Calculated properties

phonons alone in PBEsol, with the spins held in order, at 300 K predicts that Ni14GaAs (space group P4/mmm) has a phonon-limited electron mean free path at 300 K of 11.5 nm and a phonon-limited electrical resistivity at 300 K of 14.46 μΩ-cm.